First-principles data

Compound; Symmetry; Functional; Result
TaMn; Pm-3m; MS2; "unit-cell volume 28.09 Å³; number of formula units Z 1"
LiPo; Fm-3m, no. 225; r²SCAN+rVV10; "unit cell volume 199.3 Å³; number of atoms in the cell 8"
yellow-phase CsSnI3; Pnma; r²SCAN+rVV10; unit cell volume (Z = 4) 867.0 Å³
Th4CuAl7; P-6m2, no. 187; r2SCAN meta-GGA; "unit cell volume 277.3 Å³; number of atoms in the cell 12"